{"compound": "Au6CuIn2", "space_group": "P42/mnm", "system": "(001) surface, 4.0 Å film", "method": "optB88-vdW", "remark": "doubtful", "DOS within ~0.2 eV of EF [states/eV per atom]": 0.456}
{"compound": "WNbC2", "space_group": "Amm2", "system": "on the lattice of WMoC2", "method": "DFT (LDA)", "DOS within ~0.2 eV of EF [states/eV per atom]": 0.580}
{"compound": "Mg4IrCu2", "space_group": "R-3m", "system": "(0001) surface, 21.1 Å film", "method": "r2SCAN+SOC", "DOS within ~0.2 eV of EF [states/eV per atom]": 0.484}
{"compound": "Mn2Pu", "space_group": "Fd-3m", "method": "HISS", "DOS within ~0.2 eV of EF [states/eV per atom]": 1.015}
{"compound": "B2 NiMn", "space_group": "Pm-3m", "method": "DFT-PBEsol", "DOS within ~0.2 eV of EF [states/eV per atom]": 0.766, "average Fermi velocity [10⁵ m/s]": 3.535, "electron spin polarization in an energy window around EF [%]": -64.40, "maximum spin magnetic moment on a single atom [μB]": 3.428}
{"compound": "Sr2AuSn", "space_group": "Amm2", "method": "rev-vdW-DF2", "remark": "doubtful: it relaxed to a cell whose proportions differ from the given one's by over 8%", "DOS within ~0.2 eV of EF [states/eV per atom]": 0.954, "average Fermi velocity [10⁵ m/s]": 2.834}
{"compound": "Ag2LaPd", "space_group": "R3m", "method": "DFT-r2SCAN", "DOS within ~0.2 eV of EF [states/eV per atom]": 0.459, "average Fermi velocity [10⁵ m/s]": 5.426}
{"compound": "2H-NbS2", "space_group": "P63/mmc", "method": "DFT (LDA)", "DOS within ~0.2 eV of EF [states/eV per atom]": 0.856}
{"compound": "Ge2IrMg4Pd", "space_group": "P-6m2", "method": "r2SCAN+SOC", "DOS within ~0.2 eV of EF [states/eV per atom]": 0.164}
{"compound": "AuPtSrZn", "space_group": "R3m", "system": "with the lattice vectors of SrPtCuZn", "method": "DFT-PBEsol", "DOS within ~0.2 eV of EF [states/eV per atom]": 0.289}
{"compound": "Ag3GaMg4", "space_group": "P4/mmm", "method": "DFT-PBEsol", "DOS within ~0.2 eV of EF [states/eV per atom]": 0.272}
{"compound": "AlRu3", "space_group": "Fm-3m", "system": "with the lattice vectors of Fe3Al", "method": "revTPSS", "DOS within ~0.2 eV of EF [states/eV per atom]": 0.943, "average Fermi velocity [10⁵ m/s]": 2.267}
{"compound": "AlAuSe2", "space_group": "R3m", "method": "vdW-DF-cx", "DOS within ~0.2 eV of EF [states/eV per atom]": 0.156, "average Fermi velocity [10⁵ m/s]": 3.409}
{"compound": "Ti3VSi4", "space_group": "Pmmm", "method": "DFT-PBEsol", "DOS within ~0.2 eV of EF [states/eV per atom]": 0.627}
{"compound": "Ge2NpRh2", "space_group": "I4/mmm", "method": "LDA (VWN)", "DOS within ~0.2 eV of EF [states/eV per atom]": 2.200, "electron spin polarization in an energy window around EF [%]": 78.48, "maximum spin magnetic moment on a single atom [μB]": 3.566}
{"compound": "Cl4OOsTl", "space_group": "C2/m", "system": "+3% isotropic strain within the (100) plane", "method": "DFT-HSE06", "DOS within ~0.2 eV of EF [states/eV per atom]": 0.318}